Calculated properties

We ran r2SCANh, of the electrons alone, at long wavelengths on NbSbO₄ (Pc) and found that its n_max − n_min is 0.184 and its refractive index n is 2.331. As measured, NbSbO4 (stibiocolumbite, Pna21) has a refractive index of 2.46 (at 589 nm, greatest principal value).